Crystal, Space group, Functional, Absolute local spin moment on Cr including SOC [μ_B]
HfCrGe, #139, r2SCAN, 3.00